Computed values

## film of tetragonal TaAs(001) on tetragonal W5Si3(100)
r²SCAN+rVV10 results
shortest interatomic distance across the interface: 2.61 Å

## C3H5N3O4 (Cc)
DD-r²SCANH results
calculated energy gap: 7.31 eV

## AgMn2Te4 (Fd-3m)
r²SCAN+rVV10 results
zz component of the Ag electric-field-gradient tensor in its principal axis system: 0.00 ×10²¹ V/m²
zz component of the Mn electric-field-gradient tensor in its principal axis system: -0.37 ×10²¹ V/m²
EFG asymmetry (Mn): 0.00
Mn quadrupolar coupling constant C_Q (absolute value): 2.92 MHz
highest zero-field quadrupole resonance frequency of the Mn nuclei: 0.876 MHz
zz component of the Te electric-field-gradient tensor in its principal axis system: 2.25 ×10²¹ V/m²

## Cu2HgSiTe3Se (Cm)
r²SCAN + spin-orbit coupling results
remark: The undoped crystal's own electrons and holes change the coefficient by 10 μV/K or more up to 10¹⁸ per cm³ at 300 K, up to 10¹⁹ at 600 K and up to 10²⁰ at 900 K, and the second set's often at heavier doping and lower temperature too. Those values, of which some even have their sign reversed, hang on the gap, and on giving electrons and holes the same relaxation time. r2SCAN usually makes a gap too narrow. HSE06 gives these bands a gap of 0.59 eV
relaxation-time-normalized electrical conductivity of the undoped crystal at 300 K: 0.21 ×10¹⁸ per Ω m s
relaxation-time-normalized electrical conductivity of the undoped crystal at 600 K: 1.1 ×10¹⁸ per Ω m s
relaxation-time-normalized electrical conductivity of the undoped crystal at 900 K: 2.7 ×10¹⁸ per Ω m s